First-principles data

Fm-3m Na2O(111)/Cmcm Ta3N5(001) heterojunction by r2SCAN+rVV10 with HSE06 band edges → ΔEv (Na2O relative to Ta3N5) -2.15 eV, ΔEc (Na2O relative to Ta3N5) -0.793 eV
Pnma BaSi2O5(100)/R-3m SmSI(0001) heterojunction by r2SCAN+rVV10 with HSE06 band edges (remark: 4f levels left out) → ΔEv (BaSi2O5 relative to SmSI) 0.0324 eV, ΔEc (BaSi2O5 relative to SmSI) 3.54 eV
R-3m BaGeF6(11-20)/P6_3/mmc MoTe2(0001) heterojunction by r2SCAN+rVV10 with HSE06 band edges → ΔEv (BaGeF6 relative to MoTe2) -5.43 eV, ΔEc (BaGeF6 relative to MoTe2) 1.92 eV
Pna21 ZnGeN2(010) on P63mc AlN(11-20) by r2SCAN+rVV10 with HSE06 band edges → ΔEv (ZnGeN2 relative to AlN) 0.796 eV, ΔEc (ZnGeN2 relative to AlN) -1.58 eV
I-42d CuAlS2(110)/Pnma YF3(010) heterojunction by r2SCAN+rVV10 with HSE06 band edges → ΔEv (CuAlS2 relative to YF3) 5.19 eV, ΔEc (CuAlS2 relative to YF3) -1.99 eV
P-4m2 Ga2AsP(001) [zincblende (100)]/F-43m BeTe(100) heterojunction, coincidence cell 2 by r2SCAN+rVV10 with dielectric-dependent hybrid r2SCAN band edges (remark: not checked against measurements) → ΔEv (Ga2AsP relative to BeTe) -0.14 eV, ΔEc (Ga2AsP relative to BeTe) -1.02 eV
I4/mmm Rb2HgO2(001)/P6_3/mmc InSe(0001) heterojunction by r2SCAN+rVV10 with HSE06 band edges → ΔEv (Rb2HgO2 relative to InSe) 0.741 eV, ΔEc (Rb2HgO2 relative to InSe) 3.01 eV
P-4m2 Si3Ge(112) [diamond structure (110)]/Pnma GeSe(001) heterojunction by r2SCAN+rVV10 with HSE06 band edges → ΔEv (Si3Ge relative to GeSe) 0.33 eV, ΔEc (Si3Ge relative to GeSe) -0.18 eV
P-4m2 InGaP2(001) [zincblende (100)] on P21/c La2Si2O7(001), fit 2 by r2SCAN+rVV10 with HSE06 band edges → ΔEv (InGaP2 relative to La2Si2O7) 3.36 eV, ΔEc (InGaP2 relative to La2Si2O7) -1.81 eV
Pnma Sn2S3(101)/F-43m AlP(110) heterojunction by r2SCAN+rVV10 with HSE06 band edges → ΔEv (Sn2S3 relative to AlP) 0.935 eV, ΔEc (Sn2S3 relative to AlP) -0.106 eV
I-42d ZnSnP2(100)/I-42d MgGeP2(001) heterojunction by r2SCAN+rVV10 (remark: not checked against measurements) → ΔEv (ZnSnP2 relative to MgGeP2) 0.33 eV, ΔEc (ZnSnP2 relative to MgGeP2) -0.06 eV
Cm ScAl3N4(010) [wurtzite (11-20)]/I-42m NiSi3P4(101) heterojunction by r2SCAN+rVV10 with HSE06 band edges → ΔEv (ScAl3N4 relative to NiSi3P4) -2.46 eV, ΔEc (ScAl3N4 relative to NiSi3P4) 1.66 eV
P-4m2 Ga2AsP(100) [zincblende (110)]/F-43m AlAs(110) heterojunction by hybrid DFT (HSE06) (remark: not checked against measurements) → ΔEv (Ga2AsP relative to AlAs) 0.32 eV, ΔEc (Ga2AsP relative to AlAs) 0.11 eV
Pmc2_1 AlInN2(100) [wurtzite (11-20)]/I-42d CuGaS2(101) heterojunction by r2SCAN+rVV10 with HSE06 band edges → ΔEv (AlInN2 relative to CuGaS2) -1.33 eV, ΔEc (AlInN2 relative to CuGaS2) -1.00 eV
Pnma CaTiO3(100)/P2_1/c SrNb2O6(010) heterojunction, coincidence cell 2 by r2SCAN+rVV10 with HSE06 band edges → ΔEv (CaTiO3 relative to SrNb2O6) 0.305 eV, ΔEc (CaTiO3 relative to SrNb2O6) -0.279 eV
R-3c Ga2O3(01-12)/R-3 ZnPtF6(01-12) heterojunction by r2SCAN+rVV10 with HSE06 band edges → ΔEv (Ga2O3 relative to ZnPtF6) -0.282 eV, ΔEc (Ga2O3 relative to ZnPtF6) 0.0852 eV